Q: What does r2SCAN give for ZrNi2Ir in P4/mmm?
A: The zz component of the Zr electric-field-gradient tensor in its principal axis system is 3.26 ×10²¹ V/m², the EFG asymmetry parameter η at the Zr site is 0.00, the abs(CQ) for Zr is 13.9 MHz, the highest NQR transition frequency for Zr is 4.16 MHz and the zz component of the Ni electric-field-gradient tensor in its principal axis system is 1.34 ×10²¹ V/m².

Q: What does r²SCAN+rVV10 give for CrCu₂S₄ in I-42m (at a temperature of 300 K)?
A: The κL ∥ a (within one 100 nm grain) is 7.4 W/m·K, the single-grain lattice thermal conductivity κl (b axis, 100 nm grain) is 7.4 W/m·K and the lattice contribution to the thermal conductivity along c within one grain of size 100 nm is 1.0 W/m·K.

Task: estimate the r²SCAN+rVV10 result for CoAl(110) on AlF3(10−10) (rhombohedral trifluoride structure) (remark: this method failed a lab check: a work of adhesion's change between two substrates).
Answer: work of separation (WoS) 0.160 J m-2, work of adhesion Wad (at most 2γ_metal) 0.164 J m-2 and wetting angle 160 °

Task: estimate the G₀W₀@r²SCAN (with r²SCAN's spin-orbit coupling added) result for CuAu-I ordered InGaAs2 in P-4m2.
Answer: computed Eg^dir (G0W0+SOC) 0.60 eV and computed difference between the direct and fundamental band gaps (G0W0+SOC) 0.00 eV

Q: What does PBEsol give for In₂AsPSe₆Te₂ in P1?
A: The minimum optical phonon frequency ω_min at the Γ point (imaginary modes negative) is 26.71 cm⁻¹.

Task: estimate the r²SCAN+rVV10 result for Sr₄RaSe₅ in C2/m.
Answer: mh* at 12° from [101] 0.83 m₀, effective mass of holes in the b direction 0.89 m₀ and mh* at 7° from [10−1] 0.93 m₀

Task: estimate the r²SCAN+rVV10 result for CsPb2PdBr8 in P-1.
Answer: m*_DOS (electrons) 4.6 m₀, effective density of states in the conduction band at 300 K 2.5e+20 cm^-3, spacing of the two lowest conduction bands in the spin channel of the CBM 0.15 eV, effective mass of a hole (m*h) 7.9 m₀, density-of-states mass md* for holes 5.1 m₀ and hole effective density of states (Nv) at 300 K 2.9e+20 cm^-3

Q: What does r2SCAN give for CaPdP in P63/mmc?
A: The heat of formation is -1.13 eV per atom.